{"compound": "Co₂Ni₂SiGe₃", "space_group": "Pm, No. 6", "method": "DFT (LDA)", "unit cell volume [Å³]": 97.55, "number of atoms in the cell": 8}
{"compound": "Y5Ni2", "space_group": "C2/c", "method": "DFT-r2SCAN", "unit cell volume (Z = 4) [Å³]": 719.0}
{"compound": "Cd₂LuPt", "space_group": "Cmcm, No. 63", "method": "DFT-PBEsol", "unit cell volume (Z = 4) [Å³]": 329.5}
{"compound": "ZrCrGe", "space_group": "Pnma", "method": "DFT-r2SCAN", "unit cell volume [Å³]": 206.8, "number of formula units Z": 4}
{"compound": "Sc₄C₂BiP", "space_group": "P6̄m2, No. 187", "method": "DFT-r2SCAN", "unit cell volume [Å³]": 139.3, "number of atoms in the cell": 8, "volume per atom [Å³]": 17.41}
{"compound": "Pt₂Se", "space_group": "P2₁/m, No. 11", "method": "r²SCAN+rVV10", "unit cell volume (12 atoms) [Å³]": 228.7, "volume per atom [Å³]": 19.06}
{"compound": "WTiGeSi₃", "space_group": "P4/mmm, No. 123", "method": "vdW-DF-cx", "unit cell volume (12 atoms) [Å³]": 169.4}
{"compound": "Ga4PN3", "space_group": "P-43m", "method": "r²SCAN+SOC", "unit cell volume [Å³]": 106.9, "number of atoms in the cell": 8}
{"compound": "La₃ScO₆", "space_group": "R3, No. 146", "method": "SevenNet-l3i5 (machine-learned potential)", "unit cell volume (hexagonal axes) [Å³]": 479.6, "number of atoms in the cell": 30}
{"compound": "MnPtZn₄", "space_group": "P2₁/m, No. 11", "method": "DFT-r2SCAN", "unit cell volume [Å³]": 168.2, "number of atoms in the cell": 12, "volume per atom [Å³]": 14.02}
{"compound": "CdZn₇Te₈", "space_group": "R3m, No. 160", "method": "Stillinger-Weber (force field)", "unit cell volume (hexagonal axes, 48 atoms) [Å³]": 1394}
{"compound": "Sn4SSe3", "space_group": "P4/mmm", "method": "DFT-PBEsol", "unit cell volume [Å³]": 203.7, "number of atoms in the cell": 8}
{"compound": "MnNi", "space_group": "P2₁/m, No. 11", "method": "DFT-r2SCAN", "unit cell volume [Å³]": 396.5, "number of atoms in the cell": 32, "volume per atom [Å³]": 12.39}
{"compound": "cesium hexachlorozirconate", "space_group": "P3̄m1, No. 164", "method": "r²SCAN+rVV10", "unit cell volume (Z = 1) [Å³]": 269.1, "volume per atom [Å³]": 29.90}
{"compound": "BiSbIn₂S₆", "space_group": "Pm, No. 6", "method": "DFT-PBEsol", "unit cell volume [Å³]": 246.5, "number of atoms in the cell": 10, "volume per atom [Å³]": 24.65}
{"compound": "TbMnB3", "space_group": "Cmcm", "method": "DFT-PBE", "unit cell volume [Å³]": 223.4, "number of formula units Z": 4, "volume per atom [Å³]": 11.17}
{"compound": "Cs₂CrClBr₅", "space_group": "I4mm, No. 107", "method": "DFT-r2SCAN", "unit cell volume (Z = 2) [Å³]": 598.6}
{"compound": "SiGe", "space_group": "P6₃/mmc, No. 194", "method": "vdW-DF-cx", "unit cell volume [Å³]": 73.27, "number of atoms in the cell": 4}
{"compound": "W₂HI₅", "space_group": "Amm2, No. 38", "method": "r²SCAN+U+rVV10", "unit cell volume [Å³]": 560.6, "number of atoms in the cell": 16}
{"compound": "Ba2Sn2S5O", "space_group": "I4/mmm", "method": "DFT-r2SCAN", "unit cell volume (20 atoms) [Å³]": 471.3}
{"compound": "KNa₅H₆", "space_group": "C2/m, No. 12", "method": "DFT-r2SCAN", "unit cell volume (Z = 2) [Å³]": 366.2}
{"compound": "GaSe₆Cl₃", "space_group": "Cm, No. 8", "method": "rev-vdW-DF2", "unit cell volume (Z = 2) [Å³]": 683.8, "volume per atom [Å³]": 34.19}
{"compound": "Co₃Cu₃Sn₂", "space_group": "R3̄m, No. 166", "method": "DFT-PBE", "unit cell volume (hexagonal axes) [Å³]": 331.0, "number of formula units Z": 3}
{"compound": "Cu₂HfO₄", "space_group": "P1̄, No. 2", "method": "DFT-r2SCAN", "unit cell volume [Å³]": 762.3, "number of formula units Z": 10}
{"compound": "4H-germanium", "method": "PET-MAD-S 1.6 (machine-learned potential)", "unit cell volume [Å³]": 184.2, "number of atoms in the cell": 8}
{"compound": "dirhodium phosphide", "space_group": "Fm3̄m, No. 225", "method": "DFT-r2SCAN", "unit cell volume [Å³]": 169.4, "number of atoms in the cell": 12}
{"compound": "nickel diselenide", "space_group": "Pa3̄, No. 205", "method": "DFT-PBE", "unit cell volume (Z = 4) [Å³]": 209.4}
{"compound": "AlB2-type BaGa₂", "space_group": "P6/mmm, No. 191", "method": "PET-MAD-S 1.6 (machine-learned potential)", "unit cell volume [Å³]": 86.05, "number of formula units Z": 1, "volume per atom [Å³]": 28.68}
{"compound": "NaYTe₄O₁₀", "space_group": "P4₂/nbc, No. 133", "method": "DFT-PBE", "unit cell volume (64 atoms) [Å³]": 1133}
{"compound": "Fe₆NiIr", "space_group": "Cmmm, No. 65", "method": "DFT-r2SCAN", "unit cell volume (Z = 2) [Å³]": 195.4, "volume per atom [Å³]": 12.21}
{"compound": "ZrAu₆Al", "space_group": "P4/mmm, No. 123", "method": "MACE-MPA-0 (machine-learned potential)", "unit cell volume [Å³]": 144.5, "number of formula units Z": 1, "volume per atom [Å³]": 18.07}
{"compound": "Cu₂AuIn₂", "space_group": "P3m1, No. 156", "method": "DFT (LDA)", "unit cell volume [Å³]": 85.83, "number of atoms in the cell": 5, "volume per atom [Å³]": 17.17}